First-principles data

When ZnNiScO$_4$ in C2/c is calculated with r²SCAN+U shifted to the HSE06 gap, the calculated onset above band gap is 0.21 eV, the onset of direct absorption at 10 per μm is 2.33 eV, the direct absorption at 589 nm is 0.00 per μm and the efficiency of an ideal solar cell 0.5 μm thick by direct absorption is 16.3 %.
When ScSbPo3 in R3m (temperature: 300, mass of: Po, mass: 127.6) is calculated with Boltzmann equation in r²SCAN+rVV10, with Po's mass set to 127.6, the share of the lattice thermal conductivity that is tunnelling between modes at 300 K by the Boltzmann equation in r2SCAN, with one element's mass changed is 2.60 %, the share of the heat-carrying phonons' scattering that is by four-phonon collisions at 300 K by the Boltzmann equation in r2SCAN, with one element's mass changed is 10.1 %, the free path beyond which half of the heat is carried at 300 K by the Boltzmann equation in r2SCAN, with one element's mass changed is 20.6 nm, the lattice thermal conductivity along a at 300 K by the Boltzmann equation in r2SCAN, with one element's mass changed is 2.85 W/(m K), the lattice thermal conductivity along b at 300 K by the Boltzmann equation in r2SCAN, with one element's mass changed is 2.85 W/(m K) and the lattice thermal conductivity along c at 300 K by the Boltzmann equation in r2SCAN, with one element's mass changed is 1.15 W/(m K).
When NaMg$_4$(AsO$_4$)$_3$ in I$\bar{4}$2d is calculated with HSE06, the calculated least direct gap is 5.72 eV and the calculated band gap with spin-orbit coupling is 5.61 eV.
We ran r2SCAN on Sc$_6$C$_2$AsSe$_3$ in C2/m and found that its formation energy is -1.49 eV/atom.
When KLa$_4$Te$_5$ in Immm is calculated with r²SCAN+rVV10, the states at Fermi level with spin-orbit coupling is 0.45 per eV per atom.
When AgS$_2$ in C2/m (300 K) is calculated with r²SCAN+rVV10, the frequency below which heat is carried (50%) is 46 cm-1 and the frequency below which heat is carried (90%) is 82 cm-1.
When HfNi2ZnAl4 in I4/mmm is calculated with r2SCAN, the interband ε2 (0.5 eV) is 39, the interband ε2 (0.75 eV) is 44, the interband ε2 (1 eV) is 25, the interband ε2 (1.25 eV) is 20, the interband ε2 (1.5 eV) is 18 and the interband ε2 (2 eV) is 16.
When the 121Sb Mössbauer resonance in SrPdAgSb$_2$ in I$\bar{4}$m2 is calculated with r²SCAN+rVV10, the isomer shift against InSb (Sb) is 0.70 mm/s, the quadrupole coupling (Sb) is -9.89 mm/s, the field gradient Vzz (Sb) is 22.6 ×10²¹ V/m² and the field gradient's asymmetry (Sb) is 0.03.
When calcium thorium phosphate in Pnma is calculated with HSE06, the volume is 13.2 Å³/atom.
We ran DD-RSH-CAM on Al at the Zr position in monoclinic zirconium oxide in P2$_1$/c and found that its transition level above valence band (+1/-1) is 2.03 eV and its transition level below conduction band (+1/-1) is 4.24 eV.
When Cs$_2$KSbBr$_6$ in Fm$\bar{3}$m is calculated with r²SCAN+rVV10, the volume is 39.6 Å³/atom.
We ran r2SCAN on FrRh$_5$S$_8$ in C2/m and found that its electron density of states mass is 5.0 m_e, its effective density of conduction states at 300 K is 2.8e+20 per cm³, its distance to the next conduction band is 0.18 eV, its hole mass is 2.3 m_e, its hole density of states mass is 6.3 m_e and its effective density of valence states at 300 K is 3.9e+20 per cm³.
We ran r2SCAN on CaBiO(CO$_3$)F in Pcca and found that its field gradient Vzz (Ca) is -0.82 ×10²¹ V/m², its field gradient's asymmetry (Ca) is 0.06, its quadrupole coupling size (Ca) is 0.812 MHz, its highest NQR line (Ca) is 0.174 MHz, its field gradient Vzz (Bi) is -27.9 ×10²¹ V/m² and its field gradient's asymmetry (Bi) is 0.15.
We ran r2SCAN on CuMg$_2$F$_6$ in Cmce and found that its nearest neighbours (Cu–F) is 1.90 Å and its nearest neighbours (Mg–F) is 1.94 Å.
We ran r2SCAN on ScNbAs$_2$ in R3m and found that its bulk modulus is 123 GPa.
When Tl at the Sn position (site 3 of 3) in Sn$_3$Ge$_{13}$ in Cm (site fraction 1/6) is calculated with vdW-DF3-opt2 (remark: doubtful: it includes the strain energy of another functional's geometry), the substitution energy is 0.99 eV.